DFT results

At the r2SCAN+U+rVV10 level, K$_4$Cr$_3$Cl$_{10}$ (space group I4/mmm) shows an energy above hull (E$_{hull}$) of 25 meV/atom, a DOS(E$_F$) of 0.13 per eV per atom, a bare linear specific-heat coefficient γ$_b$ of 5.3 mJ/(mol K²) and a ρ of 2.62 g/cc.
At the r2SCAN meta-GGA level, ScNiRhSi$_3$ (space group I4/mmm) shows an energy above hull (E$_{hull}$) of 11 meV/atom, an E$_{coh}$ of 5.48 eV atom⁻¹, a DOS(E$_F$) of 0.34 per eV per atom, a bare linear specific-heat coefficient γ$_b$ of 4.74 mJ/(mol K²) and a ρ of 5.42 g/cc.
At the PBEsol+DMFT level, RuCoCuAl (space group P4mm) (+2.25% shear strain between [001] and [110]) shows a coefficient of the T-linear term in the electronic heat capacity of 19.128 mJ/(mol K²).
At the r2SCAN+rVV10 level, amorphous Ge31As25Sb13Te31 (remark: a learned potential made the glass) shows a vibrational entropy at 300 K of 5.16 k_B per atom and a zero-point energy of 23.6 meV/atom.
According to r2SCAN meta-GGA, Ag$_6$SnF$_{12}$ (space group R-3) has a molar heat capacity at constant volume at 50 K of 163 J/(mol K), a molar heat capacity at constant volume at 100 K of 291 J/(mol K), a molar heat capacity at constant volume at 200 K of 395 J/(mol K), a molar heat capacity at constant volume at 298 K of 431 J/(mol K), a molar heat capacity at constant volume at 600 K of 462 J/(mol K) and a molar heat capacity at constant volume at 1000 K of 469 J/(mol K).
At the PBEsol+DMFT level, FeNi2Te3 (space group R-3c) shows a coefficient of the T-linear term in the electronic heat capacity of 42.234 mJ/(mol K²).
According to PET-OMAD-S (machine-learned potential), La$_3$AlO (space group Pm-3m) has an average linear CTE at 300 K of 16.24 ×10⁻⁶ K⁻¹, a mode-averaged Grüneisen parameter at T = 300 K of 1.945, a constant-pressure heat capacity at 300 K of 121.95 J/(mol K) and an absolute entropy at 298.15 K of 223.75 J/(mol K).
At the PBEsol+DMFT level, CaRuCuSi$_2$ (space group I-4m2) (-1% biaxial strain in the (001) plane) shows a coefficient of the T-linear term in the electronic heat capacity of 6.555 mJ/(mol K²).